compound  symmetry  method  high-frequency relative permittivity  frequency of the lowest-lying optic mode at the zone centre [1/cm]  highest Γ-point phonon frequency including LO–TO splitting [1/cm]  mean infrared-active phonon frequency [1/cm]
barium tellurite  #160  DFT (r2SCAN)  4.76  22  695  22